r2SCAN+U predicts that Pb₄VSb₃O₁₃ (space group Cm) has a net magnetic moment of 0.00 μB per atom.
r2SCAN+U predicts that CrSbF₄ (space group Pmn2₁) has an energy above hull of 292 meV/atom, a density of 4.08 g/cm³ and a formation energy with spin-orbit coupling of -2.289 eV/atom.
r2SCAN meta-GGA gives the 99Ru Mössbauer spectrum of LaRu4Sb12 (space group Im-3) an isomer shift against Ru metal (Ru) of -0.51 mm/s, a quadrupole coupling (Ru) of 0.40 mm/s, a field gradient Vzz (Ru) of 5.22 ×10²¹ V/m² and a field gradient's asymmetry (Ru) of 0.00.
r2SCAN+U+rVV10 predicts that MnBrCl₂ (space group C2/m) has a largest spin moment within a sphere of 3.79 μB.
r2SCAN with hybrid band edges gives amorphous Tb0.7Hf0.3O1N0.43 on 4H-SiC (remark: a learned potential made the glass; this method failed a lab check: barrier for electrons; 4f levels left out) an electron barrier of 0.019 eV.
r2SCAN+rVV10 with HSE06 band edges gives R-3m CuRhO2(01-12) on Fm-3m MgO(100) a valence offset (film less substrate) of 1.91 eV and a conduction offset (film less substrate) of -2.50 eV.
r2SCAN+rVV10 predicts that BaAg2Te2 (space group P-1) has a bulk over shear modulus of 2.68, a longitudinal sound speed of 2.99 km/s, a transverse sound speed of 1.49 km/s, a mean sound speed of 1.67 km/s, a Debye temperature of 159 K and a minimum lattice thermal conductivity of 0.34 W/(m K).
r2SCAN meta-GGA gives LaCu₂ZnGa (space group I-4m2) a field gradient Vzz (La) of 6.47 ×10²¹ V/m², a field gradient's asymmetry (La) of 0.00, a quadrupole coupling size (La) of 32.2 MHz, a highest NQR line (La) of 6.90 MHz, a field gradient Vzz (Cu) of 2.17 ×10²¹ V/m² and a field gradient's asymmetry (Cu) of 0.55.
r2SCAN meta-GGA predicts that YMnFeP₂ (space group I-4m2) has an electrons per atom (filled shells, Y 4d) of 2.3, an electrons per atom (filled shells, Mn 3d) of 5.9, a band centre from the Fermi level (filled shells, Mn 3d) of -2.66 eV, an electrons per atom (filled shells, Fe 3d) of 6.9, a band centre from the Fermi level (filled shells, Fe 3d) of -2.57 eV and an electrons per atom (filled shells, P 3p) of 3.8.
HSE06 hybrid DFT gives Zr₂HgSn (space group P4/mmm) a density of states within about 0.2 eV of the Fermi level of 0.608 states/eV per atom and a mean Fermi velocity of 4.947 10⁵ m/s.
HSE06 hybrid DFT gives Y3Sc7 (space group C2/m) (remark: doubtful: it includes the strain energy of another functional's geometry) a formation energy of 0.10 eV per atom.
r2SCAN meta-GGA gives LaPtAg (space group Pnma) a bulk modulus of 93 GPa.